r2SCAN predicts that V<sub>2</sub>Pt<sub>9</sub>Al (P4/mmm, no. 123) has a single-crystal elastic constant C11 of 362 GPa, a single-crystal elastic constant C12 of 200 GPa, a single-crystal elastic constant C13 of 197 GPa, a single-crystal elastic constant C33 of 361 GPa, a single-crystal elastic constant C44 of 122 GPa and a single-crystal elastic constant C66 of 130 GPa.